Simulation summary

Formula	Symmetry	Theory	Result
CrB-type YCo	Cmcm	r²SCAN	cell volume V 160.8 Å³; number of formula units Z 4
orthorhombic N2PbS2	P212121	r2SCAN+rVV10	volume of the conventional unit cell 392.2 Å³; number of atoms in the cell 20
monoclinic Hg2WO4 (mercury tungsten oxide)	C2/c	HSE06	unit cell volume (Z = 4) 470.1 Å³
B3 AlSb	-	MACE-MPA-0 (machine-learned potential)	volume of the unit cell 239.3 Å³; number of formula units Z 4; volume per atom 29.91 Å³